Q: What does PET-OMat-S (machine-learned potential) give for CoNiAl₂ (space group I4/mmm, No. 139)?
A: The enthalpy of formation is -0.6 eV per atom.